DFT results

Compound, Space group, System, Functional, Highest power factor over relaxation time (300 K) [×10¹⁰ W/(m K² s)], Highest power factor over relaxation time (600 K) [×10¹⁰ W/(m K² s)], Highest power factor over relaxation time (900 K) [×10¹⁰ W/(m K² s)]
triclinic ZnSnF4, "P-1, #2", hole transport, r²SCAN with spin–orbit coupling, 9.4, 19, 27